First-principles data

formula	space group	method	remark	result
In$_4$Au$_2$Eu	No. 62	r²SCAN	-	unit cell volume (28 atoms) 653.8 Å³
PbTcNa$_2$	No. 129	r²SCAN	-	volume of the unit cell 208.7 Å³; number of atoms in the cell 8
Sn$_4$Ru$_6$GdLa	No. 191	MACE-MPA-0 (machine-learned potential)	-	unit cell volume (Z = 1) 239.5 Å³
A15 GaNb$_3$	No. 223	PBE	-	volume of the conventional unit cell (8 atoms) 138.7 Å³
PbIn$_2$I$_6$	No. 146	PBEsol	-	unit cell volume (hexagonal axes, Z = 3) 1085 Å³; volume per atom 40.18 Å³
D019 SnNi$_3$	-	PET-OMat-S (machine-learned potential)	-	unit cell volume 103.2 Å³; number of formula units Z 2
As$_8$Te$_3$	No. 166	r²SCAN	-	cell volume (hexagonal axes, 33 atoms) 844.1 Å³
Ir$_2$BaAsP	No. 144	r²SCAN	-	cell volume 309.3 Å³; number of formula units Z 3
HfSH$_2$	No. 160	PBEsol	-	unit cell volume (hexagonal axes) 127.1 Å³; number of formula units Z 3; volume per atom 10.59 Å³
MnNi$_{12}$Ca$_7$O$_{32}$	No. 8	r2SCAN+U	-	unit cell volume (Z = 2) 1134 Å³
CoMnGe	No. 194	r²SCAN	doubtful	unit cell volume (6 atoms) 76.30 Å³
Hf$_3$S	No. 182	LDA	-	unit-cell volume 156.2 Å³; number of atoms in the cell 8
ordered Cs$_{0.2}$K$_{0.8}$H	No. 12	r²SCAN	-	unit cell volume 491.9 Å³; number of atoms in the cell 20
AlMoHf	No. 63	r²SCAN	-	volume of the unit cell (24 atoms) 421.0 Å³; volume per atom 17.54 Å³
Sn$_3$Si$_5$	No. 121	GFN1-xTB (tight binding)	-	volume of the unit cell 290.1 Å³; number of formula units Z 2; volume per atom 18.13 Å³
SnAuLi$_2$	No. 216	PET-OMat-S (machine-learned potential)	-	volume of the unit cell (16 atoms) 279.1 Å³
SnTi$_3$Sc$_2$Na$_2$O$_{12}$	No. 146	MACE-MPA-0 (machine-learned potential)	-	cell volume (hexagonal axes) 692.1 Å³; number of formula units Z 3
Os$_2$Re$_6$HfScHo$_2$	No. 156	r²SCAN	-	unit cell volume (Z = 1) 210.2 Å³; volume per atom 17.52 Å³
SnCa$_4$O$_5$	No. 85	r²SCAN	-	unit cell volume 286.4 Å³; number of formula units Z 2
ZrHfCaBaO$_6$	No. 82	r²SCAN	-	volume of the conventional unit cell (20 atoms) 276.1 Å³; volume per atom 13.81 Å³
AgSc$_2$Y	No. 71	r²SCAN	-	unit cell volume 196.4 Å³; number of atoms in the cell 8
RbLi2VO4	I-42m	PBEsol	-	volume of the conventional unit cell (Z = 2) 211.0 Å³
In$_2$SbP	No. 115	LDA	-	unit-cell volume 116.1 Å³; number of formula units Z 1
Ag3InHfO5	P21/m	r²SCAN	-	volume of the conventional unit cell 354.4 Å³; number of atoms in the cell 20; volume per atom 17.72 Å³